First-principles data

HfNbSiGe (P21/m, No. 11) by DFT (PBEsol) → DOS within ~0.2 eV of EF 0.425 states/eV per atom
TaFe4Au intermetallic (F-43m, No. 216) by r2SCAN meta-GGA → DOS within ~0.2 eV of EF 0.884 states/eV per atom, spin polarization around the Fermi energy -44.73 %, max. atomic spin moment ms 2.630 μ_B
VCu8 intermetallic (I4/mmm, No. 139) by DFT-LDA → DOS within ~0.2 eV of EF 0.718 states/eV per atom, spin polarization around the Fermi energy 37.68 %, max. atomic spin moment ms 1.876 μ_B
Fe3Ni (P2/m), +2% uniaxial strain along [100], other dimensions held by MS1 → DOS within ~0.2 eV of EF 0.649 states/eV per atom, average vF 3.943 10⁵ m/s, spin polarization around the Fermi energy -52.21 %, max. atomic spin moment ms 2.660 μ_B